triclinic SnHgS$_{2}$ (P$\bar{1}$, no. 2), (100) surface, thickness t = 11.2 Å; TM; density of states within about 0.2 eV of the Fermi level: 0.332 states/eV per atom
triclinic Sc$_{11}$Nb$_{3}$O$_{24}$ (P1, no. 1), scandium monovacancy (V$_\text{Sc}$), Wyckoff position 1a (0.02, 0.8, 0.68); r2SCAN with HSE06 band edges; transition level above valence band (+3/+2): 0.38 eV; transition level below conduction band (+3/+2): 4.42 eV; transition level above valence band (+2/0): 1.31 eV; transition level below conduction band (+2/0): 3.48 eV
RuSi2 (Cmce); HSE06+SOC; undoped Seebeck coefficient (600 K): 611 μV/K; undoped Seebeck coefficient (900 K): 482 μV/K
Pa2Sn4O9 (C2/m); r²SCAN; volume: 16.4 Å³/atom